- barium metaniobate (BaNb2O6) in Pbam, no. 55: r2SCAN, harmonic, at constant volume harmonic heat capacity at 298 K by r2SCAN 174.6 J/(mol K)
- CaRh3Si2 in P6/mmm, no. 191: r2SCAN meta-GGA energy above hull 36 meV/atom, cohesive energy 5.58 eV/atom, states at Fermi level 0.32 per eV per atom, unenhanced Sommerfeld coefficient 4.56 mJ/(mol K²), density 6.97 g/cm³